Simulation summary

Compound & Space group & System & Functional & Surface ionization energy [eV] \\
\hline
CoAlO3 & C2/m & (20-1) surface, no spin & r²SCAN & 6.45 \\